crystal  symmetry  functional  remark  result
Mn<sub>3</sub>Co<sub>2</sub>Si  Fd-3m  r2SCAN  -  total spin moment 0.37 μB per formula unit
Ru<sub>3</sub>S<sub>5</sub>F<sub>2</sub>  P2<sub>1</sub>/c  r2SCAN+rVV10  the magnetic order is undecided  magnetic moment 0.99 μB/formula unit
K<sub>2</sub>Fe<sub>2</sub>O(AsO<sub>4</sub>)<sub>2</sub>  Pnma  r2SCAN+U  -  net moment per formula unit 0.00 μB
BC18O2F15  P-1  r2SCAN+rVV10  -  total magnetic moment 0.00 μB/formula unit
Cu2GaBSe4  I-4  HSE06  -  magnetic moment per formula unit 0.00 μB
KHf<sub>3</sub>TaSb<sub>2</sub>S<sub>12</sub>  P2  r2SCAN  -  total magnetic moment 0.00 μB/formula unit
KZnSb  P-6m2  r2SCAN+rVV10  -  total spin moment 0.00 μB/formula unit
TiPtTe4  P2/m  WC  -  total magnetic moment per formula unit 0.18 μB
FeCoB<sub>2</sub>  I-4m2  AM05  -  magnetic moment 1.51 μB per formula unit
Hf2CCl2  P-3m1  r2SCAN+rVV10  -  net magnetic moment 0.00 μB/formula unit
LiLa3Mg2Ag3As6  Cm  r2SCAN  -  total spin moment 0.00 μB per formula unit
Sc4Rh7Al6  Im-3m  r2SCAN  -  total spin moment per formula unit 0.00 μB
Al3BC  P63/mmc  r2SCAN  -  net magnetisation 0.00 μB per formula unit
Cu<sub>4</sub>WO<sub>5</sub>  C2/m  r2SCAN  -  magnetic moment 0.00 μB per formula unit
Y2S3  R-3c  SCAN  -  magnetic moment per formula unit 0.00 μB
TiVCo<sub>2</sub>Sb<sub>2</sub>  P-4m2  r2SCAN+SOC  another spin order may be lower  magnetic moment 1.00 μB per formula unit
Li<sub>5</sub>TiAs<sub>3</sub>  P2<sub>1</sub>/c  HSE06  -  net moment 0.00 μB/formula unit
U<sub>4</sub>Os<sub>7</sub>B<sub>6</sub>  Im-3m  r2SCAN  -  net moment per formula unit 2.70 μB
CsGaSnTe<sub>4</sub>  I-4  r2SCAN+rVV10  -  magnetic moment per formula unit 0.00 μB
Li<sub>2</sub>RhF<sub>6</sub>  P4<sub>2</sub>/mnm  PBE  -  net magnetic moment per f.u. 1.00 Bohr magnetons
MgTe<sub>2</sub>O<sub>5</sub>  Pbcn  r2SCAN  -  magnetic moment per formula unit 0.00 μB
H<sub>12</sub>CuSnN<sub>2</sub>O<sub>6</sub>  P-1  PBEsol+D3(BJ)  other calculations of this phase find no net moment  net moment 1.00 μB/formula unit
LiTi2S4  Fd-3m  PBEsol  doubtful  magnetic moment per formula unit 0.00 μB
Y<sub>3</sub>Cu<sub>5</sub>Be<sub>2</sub>Si<sub>5</sub>  Imm2  PBE  -  net magnetisation 0.00 μB per formula unit